First-principles data

Q: What does r2SCAN with HSE06 band edges give for a vacancy on the S sublattice in MgCu2SiSe3S [Cm]?
A: The emission FWHM at 300 K for electron capture in charge state +2 is 0.27 eV.

Q: What does r²SCAN give for WTa4S8 [P63/mmc]?
A: The average Bader charge of Ta is 1.63 e, the average Bader charge of W is 1.53 e and the average Bader charge of S is -1.01 e.

Q: What does r2SCANh give for CaGa2S4 [I4/m]?
A: The calculated energy gap is 4.1 eV.
When CaGa2S4 (orthorhombic, Fddd) is measured, the band gap is 4.2 eV.

Q: What does HSE give for Nb on Ti's site in BaTi2O5 [Pnma] (site 4c at 0.27 0.25 0.9)?
A: The charge-state transition level (1+/0) referenced to the VBM is 3.93 eV, the charge-state transition level (1+/0) under the CBM is 0.60 eV, the charge-state transition level (0/1-) referenced to the VBM is 4.44 eV and the charge-state transition level (0/1-) under the CBM is 0.09 eV.

Task: estimate the r2SCAN+rVV10 result for HfY3Na3Se8 [R-3m].
Answer: number of 4d electrons per yttrium atom in filled states 1.8, number of 5d electrons per hafnium atom in filled states 2.5, number of 4p electrons per selenium atom in filled states 4.8 and occupied Se 4p band center relative to the valence band maximum -1.83 eV

Task: estimate the HSE result for ZnGd2BaO5 [Pnma].
Answer: calculated energy gap 4.6 eV

Task: estimate the r2SCAN+rVV10 result for C15H19NO4S [P21].
Answer: CBM effective mass 10.00 m₀

Q: What does RPA+ on HSE06's orbitals give for H_i diffusion in CdTe (cadmium(II) telluride) (singly negative) (remark: this method missed its lab check)?
A: The migration energy for three-dimensional diffusion is 0.78 eV.